formula & symmetry & case & theory & remark & result \\
\hline
Ba$_{6}$Sr$_{5}$ & Immm, #71 & - & r2SCAN meta-GGA & - & nearest neighbours (Ba–Sr) 4.17 Å; nearest neighbours (Ba–Ba) 4.23 Å; nearest neighbours (Sr–Sr) 4.29 Å \\
Zr$_{2}$TiN & Immm, #71 & (0 1 1) face, Ti-terminated, with Zr beneath & r2SCAN meta-GGA & - & work function 3.62 eV \\
Pt$_{3}$S$_{2}$Se$_{2}$Te$_{2}$ & C2/m, #12 & - & r2SCAN+D3(BJ) & - & lattice constant a 12.59 Å; lattice constant b 3.759 Å; lattice constant c 8.723 Å \\
CoNpF6 & R-3m & - & r2SCAN+U & - & field gradient Vzz (Co) 9.15 ×10²¹ V/m²; field gradient's asymmetry (Co) 0.00; quadrupole coupling size (Co) 92.9 MHz; highest NQR line (Co) 19.9 MHz; field gradient Vzz (F) 8.11 ×10²¹ V/m²; field gradient's asymmetry (F) 0.07 \\
C15 NbCr$_{2}$ & - & under uniaxial strain of +2.4% in the [110] direction, other dimensions fixed & DFT (PBEsol) & - & density of states within about 0.2 eV of the Fermi level 1.169 states/eV per atom; energy relative to the unstrained cell 7.967 meV/atom; uniaxial stress, positive in tension 7.755 GPa \\
Ca$_{2}$HfPt$_{7}$P$_{3}$ & I$\bar{4}$m2, #119 & - & r2SCAN meta-GGA & - & field gradient Vzz (Ca) -0.63 ×10²¹ V/m²; field gradient's asymmetry (Ca) 0.24; quadrupole coupling size (Ca) 0.621 MHz; highest NQR line (Ca) 0.132 MHz; field gradient Vzz (Hf) -1.86 ×10²¹ V/m²; field gradient's asymmetry (Hf) 0.00 \\
SrBiO$_{3}$ (010) with a Ti$_{3}$AlN (110) overlayer & - & - & r2SCAN+rVV10 & this method failed a lab check: work of separation & work of separation 4.83 J/m² \\
amorphous Hf92Ge8 oxide & - & - & r2SCAN+rVV10 & a learned potential made the glass & density 9.07 g/cm³ \\